Computed values

r2SCAN meta-GGA predicts that YIr<sub>2</sub>P<sub>2</sub> (space group No. 164) has a volume of the unit cell (5 atoms) of 86.15 Å³.

DFT (PBEsol) gives KRbPdH<sub>2</sub> (space group No. 63) a volume of the unit cell of 430.0 Å³ and a number of atoms in the cell of 20.

MACE-MPA-0 (machine-learned potential) predicts that cubic ZrO<sub>2</sub> has a volume of the unit cell of 137.2 Å³, a number of atoms in the cell of 12 and a volume per atom of 11.44 Å³.

r2SCAN+D3(BJ) predicts that BTeF (space group P3m1) has a volume of the unit cell of 58.90 Å³ and a number of atoms in the cell of 3.

r2SCAN meta-GGA gives ZrCuGa (space group No. 187) a volume of the unit cell of 99.03 Å³, a number of formula units Z of 2 and a volume per atom of 16.50 Å³.

DFT (PBEsol) gives Be19B2C9 (space group P63mc) a volume of the unit cell (60 atoms) of 403.8 Å³.

vdW-DF3-opt1 predicts that ZrAu<sub>2</sub>In (space group No. 47) has a volume of the unit cell of 78.16 Å³ and a number of atoms in the cell of 4.

r2SCAN meta-GGA predicts that Ti<sub>6</sub>MoFe<sub>5</sub> (space group No. 71) has a volume of the unit cell (Z = 2) of 327.6 Å³ and a volume per atom of 13.65 Å³.

r2SCAN meta-GGA predicts that rocksalt InAs has a volume of the unit cell (8 atoms) of 183.7 Å³.

r2SCAN meta-GGA predicts that hcp Sc (space group No. 194) has a volume of the unit cell (2 atoms) of 50.07 Å³.

r2SCAN+rVV10 gives CoZn2Sn (space group P42/mnm) a volume of the unit cell (Z = 4) of 267.2 Å³ and a volume per atom of 16.70 Å³.

DFT-LDA gives ScAlN<sub>2</sub> (space group No. 59) a volume of the unit cell of 76.80 Å³, a number of formula units Z of 2 and a volume per atom of 9.600 Å³.

r2SCAN meta-GGA gives CaAuAs (space group No. 36) (remark: doubtful) a volume of the unit cell of 268.5 Å³, a number of formula units Z of 4 and a volume per atom of 22.38 Å³.

PET-OMat-S (machine-learned potential) predicts that TiW2 (space group C2/m) has a volume of the unit cell of 193.8 Å³ and a number of atoms in the cell of 12.

HSE06 hybrid DFT gives Ti<sub>2</sub>TaO<sub>2</sub>N<sub>3</sub> (space group No. 63) a volume of the unit cell (Z = 4) of 375.4 Å³.

r2SCAN meta-GGA gives ScIrSi (space group No. 62) a volume of the unit cell (12 atoms) of 190.9 Å³.